DFT results

cubic TiS2 | r2SCAN | CIELAB lightness L*: 66 | CIE a*: 12 | colour coordinate b*: 14 | chroma in the CIE L*a*b* colour space: 18
CaAlGe (P6_3/mmc) | r2SCAN | electronic DOS at the Fermi energy: 0.20 per eV per atom
Sr2Zn3AlSn4 (P-4m2) | r2SCAN | reflectance at a wavelength of 450 nm: 59 % | reflectance at a wavelength of 550 nm: 56 % | reflectance at a wavelength of 633 nm: 55 % | reflectance at a wavelength of 650 nm: 55 %
SrMoO4 (P2_1/c), self-trapped electron polaron | r2SCAN | self-trapping energy E_ST: 1.10 eV | energy level below the conduction band minimum: 2.34 eV | lattice distortion energy: 1.24 eV | hopping activation energy E_a: 0.45 eV
YSbSe3 (P21/m), interstitial Sb, in the growth that favours it most | r2SCAN+rVV10 with HSE06 band edges (remark: further charges may be stable) | defect formation energy E^f for a mid-gap Fermi level: 1.69 eV
Cd2BeBr6 (C2/c) | r2SCAN+rVV10 | d_NN(Be–Br): 2.19 Å | d_NN(Cd–Br): 2.59 Å
TaVCo (Amm2) | r2SCAN | intraband plasma frequency: 1.50 eV | root-mean-square Fermi velocity: 1.19 ×10⁵ m/s | λ × ρ_0: 28.0 ×10⁻¹⁶ Ω m² | minimum plasma frequency: 1.35 eV | maximum plasma energy ħω_p: 1.73 eV | ρ × λ (best axis): 21.9 ×10⁻¹⁶ Ω m²
Mg4ZrN4 (P-1), cobalt replacing zirconium | r2SCAN with HSE06 band edges | N_unpaired (q = +3): 2 | N_unpaired (q = +2): 1 | N_unpaired (q = +1): 0.00 | N_unpaired (q = 0): 5 | N_unpaired (q = -1): 4
Si2CN4 (Aea2), under uniaxial strain of +2.4% in the [100] direction, other dimensions fixed | HISS | frequency of the lowest Γ-point optical mode (negative values denote imaginary frequencies): 125.8 cm-1
Pb2O3 (P2_1/c), T/K = 300 | r2SCAN | frequency at 50% cumulative lattice thermal conductivity: 34 cm-1 | frequency at 90% cumulative lattice thermal conductivity: 181 cm-1
LuYO3 (P2/m) | r2SCAN | mean atomic volume: 13.1 A^3/atom
MnSc2S4 (C2/m) | r2SCAN | 11 component of the elastic stiffness tensor in Voigt notation: 97.8 GPa | 12 component of the elastic stiffness tensor in Voigt notation: 28.9 GPa | 13 component of the elastic stiffness tensor in Voigt notation: 49.6 GPa | 22 component of the elastic stiffness tensor in Voigt notation: 138 GPa | 23 component of the elastic stiffness tensor in Voigt notation: 43.7 GPa | 33 component of the elastic stiffness tensor in Voigt notation: 121 GPa
CsNaHg2F8 (P-1) | r2SCAN | V_zz at the Cs nucleus: -10.5 ×10²¹ V/m² | (V_xx − V_yy)/V_zz at the Cs site: 0.50 | magnitude of the Cs quadrupole coupling constant: 0.868 MHz | highest pure quadrupole resonance frequency of cesium: 0.181 MHz | V_zz at the Na nucleus: 0.38 ×10²¹ V/m² | (V_xx − V_yy)/V_zz at the Na site: 0.89
KCu3F9 (Amm2) | r2SCAN | magnetic moment per atom: 0.00 μ_B/atom
CsCeCuS3 (Cmcm), T/K = 300 | r2SCAN+rVV10 | median group speed of heat-carrying modes in the direction of best heat conduction: 1.3 km s⁻¹ | median τ of heat-carrying phonons along the κ_max direction: 11 ps
In6TeO12 (R-3), vacancy on the tellurium sublattice | r2SCAN with HSE06 band edges (remark: further charges may be stable) | zero-phonon line for electron capture in charge state +4: 1.83 eV | reorganisation energy λ for electron capture by a centre of charge +4: 0.97 eV | mean phonon energy of the q → q − 1 electron-capture transition with q = +4: 68 meV | classical nonradiative multiphonon (NMP) barrier for electron capture in charge state +4: 0.19 eV | peak photon energy emitted if electron capture by the +4 charge state is radiative: 0.86 eV | 300 K emission peak width (FWHM) for capture of a CBM electron by the +4 charge state: 0.65 eV